Computed values

Calculations on Ba2OsH6 (Fm-3m) with revTPSS yield a unit cell volume (36 atoms) of 510.8 Å³.

Calculations on SnPbAu (R3m) with r2SCAN yield a cell volume V (hexagonal axes, Z = 3) of 247.5 Å³.

With revTPSS, we obtain for ordered Si0.5Ge0.5 (P63mc) a unit cell volume of 172.0 Å³, a number of atoms in the cell of 8 and a volume per atom of 21.50 Å³.

With MACE-MPA-0 (machine-learned potential), we obtain for ZrHfSiO6 (P3m1) a unit-cell volume of 90.88 Å³, a number of formula units Z of 1 and a volume per atom of 10.10 Å³.

With PBEsol, we obtain for Cu2BeSiS4 (I-42m) a volume of the conventional unit cell of 260.8 Å³, a number of formula units Z of 2 and a volume per atom of 16.30 Å³.

Calculations on Ga2In4Sr3As6 (P2/m) with r2SCAN yield a volume of the conventional unit cell of 1622 Å³ and a number of formula units Z of 4.

With r2SCAN, we obtain for SnAu2BaTe4 (P-421c) a volume of the conventional unit cell (16 atoms) of 564.8 Å³.

Calculations on Ag5Ni4 (I4/mmm) with PET-OMat-S (machine-learned potential) yield a unit cell volume of 263.2 Å³, a number of atoms in the cell of 18 and a volume per atom of 14.62 Å³.

Calculations on Cu2TlBSe4 (I-4) with rVV10 yield a unit cell volume (16 atoms) of 355.8 Å³.

Calculations on PbSi6C (P1) with PBEsol yield a unit-cell volume (Z = 1) of 148.8 Å³.

With HSE06, we obtain for pyrite-type PtSb2 (Pa-3) a cell volume (12 atoms) of 270.1 Å³.

Calculations on Na5MgSnSb (Pmmn) with r2SCAN+rVV10 yield a cell volume V (Z = 2) of 449.0 Å³.

With r2SCAN, we obtain for ZnCeSbN (P4/nmm) a cell volume of 162.0 Å³ and a number of formula units Z of 2.

Calculations on V12Si3P (Pmmm) with r2SCAN yield a unit cell volume (16 atoms) of 202.2 Å³ and a volume per atom of 12.64 Å³.

With SevenNet-0 (machine-learned potential), we obtain for tetragonal yttrium dicarbide (I4/mmm) a volume of the conventional unit cell (Z = 2) of 84.43 Å³ and a volume per atom of 14.07 Å³.

Calculations on V3Rh7 (C2/m) with r2SCAN+rVV10 yield a unit-cell volume (Z = 2) of 267.2 Å³.